| compound | space group | method | result |
|---|---|---|---|
| Ga29Mn6 | P-1, triclinic | DFT-r2SCAN | unit cell volume (70 atoms) 1166 Å³ |
| ZnMn2TiO6 | R3 | DFT-HSE06 | cell volume V (hexagonal axes, Z = 3) 308.0 Å³ |
| SnLuLi | F-43m, cubic | DFT-r2SCAN | volume of the unit cell 326.5 Å³; number of atoms in the cell 12 |
| Rh6TiSi4 | P-6m2, hexagonal | DFT-r2SCAN | conventional cell volume 152.3 Å³; number of formula units Z 1; volume per atom 13.85 Å³ |
| CdLa2O2 | Fmmm, orthorhombic | DFT (LDA) | unit cell volume 428.7 Å³; number of formula units Z 4; volume per atom 21.43 Å³ |
| TiNF | F-43m, cubic | PET-MAD-S 1.6 (machine-learned potential) | volume of the unit cell 117.3 Å³; number of atoms in the cell 12; volume per atom 9.774 Å³ |
| Nb4Al3 | I4/mmm | DFT-PBEsol | unit-cell volume 238.6 Å³; number of formula units Z 2 |
| PtBaTeSe6 | P312, trigonal | DFT-PBEsol | conventional cell volume (Z = 1) 266.1 Å³ |
| GaCaSi | Imma, orthorhombic | PET-OMAD-S (machine-learned potential) | unit cell volume (12 atoms) 225.5 Å³ |
| Ni2In-type InCu2 | - | MACE-MPA-0 (machine-learned potential) | conventional cell volume 93.29 Å³; number of formula units Z 2 |
| SnO2 | P3221 | DFT-PBE | unit-cell volume (9 atoms) 165.0 Å³ |
| Al3Ni4Si5 | R3m, rhombohedral | OFR2 | volume of the unit cell (hexagonal axes) 484.2 Å³; number of atoms in the cell 36; volume per atom 13.45 Å³ |